Computed values

At the LDA level, Cs2MnCl4 in No. 139 (remark: not the ground state) shows a cell volume of 400.8 Å³, a number of atoms in the cell of 14 and a volume per atom of 28.63 Å³.
At the GGA-PBE level, Ti2O2N in No. 62 shows a unit cell volume (Z = 4) of 184.8 Å³ and a volume per atom of 9.240 Å³.